{"formula": "CaGaC₃", "sg": "P6/mmm, #191", "xc": "DFT-r2SCAN", "volume of the conventional unit cell [Å³]": 139.0, "number of atoms in the cell": 10}
{"formula": "Ba₂Au₁₇", "sg": "R3̄m, #166", "xc": "DFT-r2SCAN", "volume of the conventional unit cell (hexagonal axes, 57 atoms) [Å³]": 1163}
{"formula": "In₅GaP₄Sb₂", "sg": "Cm, #8", "xc": "DFT-r2SCAN", "volume of the conventional unit cell (24 atoms) [Å³]": 662.5}
{"formula": "cubic BaZrO3", "sg": "Pm-3m", "xc": "DFT-PBEsol", "volume of the conventional unit cell (Z = 1) [Å³]": 73.06, "volume per atom [Å³]": 14.61}
{"formula": "Ga3Al2P2Sb3", "sg": "R3m", "xc": "PET-OMAD-S (machine-learned potential)", "volume of the conventional unit cell (hexagonal axes) [Å³]": 749.6, "number of atoms in the cell": 30}
{"formula": "AgCu₂TaS₄", "sg": "P4̄2m, #111", "xc": "DFT-r2SCAN", "volume of the conventional unit cell (Z = 1) [Å³]": 183.4, "volume per atom [Å³]": 22.92}
{"formula": "Y₂PtAu", "sg": "Fm3̄m, #225", "xc": "mBEEF", "volume of the conventional unit cell (Z = 4) [Å³]": 350.6}
{"formula": "MgYPdAg", "sg": "F4̄3m, #216", "xc": "SG4", "volume of the conventional unit cell [Å³]": 312.1, "number of atoms in the cell": 16, "volume per atom [Å³]": 19.50}